Simulation summary

formula & space group & method & calculated least direct gap [eV] \\
\hline
Na2MgPuCl8 & P2/m & r2SCAN+rVV10 & 0.99 \\